Calculated properties

When Np2MnNa3Se6 [C2/m] is calculated with r2SCAN+rVV10 shifted to the HSE06 gap, the long-wavelength index of refraction is 2.63, the ε_inf is 6.93, the refractive index at a wavelength of 589 nm is 2.20, the optical birefringence (λ → ∞) is 0.459, the double refraction for 589 nm light is 0.206 and the direct optical absorption onset E_onset at 1 μm⁻¹ is 1.56 eV.
We ran r2SCAN+rVV10 on P4/nmm SnO(001) on Fm-3m PbSe(100) and found that its work of separation (WoS) is 0.326 J/m² and its shortest nearest-neighbour distance across the interface is 3.50 angstrom.
When Ba2OTe [P4/nmm] is calculated with PBEsol, with HSE06's band energies, the acoustic-mode share of the resistance to electron transport, to the nearest 5 percent is 0.00 %, the electron transport relaxation time τ_e is 10 fs, the μ_n from full matrix elements, maximum over axes is 54 cm2/V·s, the thermopower magnitude at an electron density of 10¹⁸ cm⁻³ from the same model is 360 uV/K, the electron density-of-states effective mass (HSE06) is 0.43 m_e and the hole transport lifetime τ_tr is 7 fs.
We ran r2SCAN meta-GGA on Sn-119 Mossbauer data on SnCuDy [P63mc] and found that its Sn IS vs. CaSnO3 or SnO2 is 1.66 mm/s, its ΔE_Q(Sn) is -0.62 mm/s, its electric field gradient (EFG) V_zz at tin nuclei is 7.49 ×10²¹ V/m² and its (V_xx − V_yy)/V_zz at the Sn site is 0.00.